Computed values

With r²SCAN, we obtain for TiO(SO4)·H2O (space group P212121) a unit-cell volume (Z = 4) of 433.6 Å³. Calculations on monoclinic Cs₂RbCa₂Mo₂O₈(AsO₄) (space group No. 15) with r²SCAN yield a unit-cell volume of 1458 Å³ and a number of atoms in the cell of 80. Calculations on fcc niobium metal with GFN1-xTB (tight binding) yield a unit-cell volume (4 atoms) of 76.95 Å³. Calculations on rhombohedral LiNbMoO₆ (space group No. 146) with r²SCAN yield a unit-cell volume (hexagonal axes) of 314.8 Å³ and a number of formula units Z of 3.